According to rVV10, C3H9ClSi [P21/m] has a cell volume V of 298.2 Å³ and a number of formula units Z of 2.

According to PW91, trigonal SrGaSiH [No. 156] has a conventional cell volume of 76.89 Å³ and a number of formula units Z of 1.

At the PBEsol level, cubic Ba3MgO [No. 221] shows a volume of the conventional unit cell (Z = 1) of 166.2 Å³.

At the PET-OMat-S (machine-learned potential) level, orthorhombic Ir12NiRu3 [No. 71] shows a unit cell volume of 453.4 Å³ and a number of atoms in the cell of 32.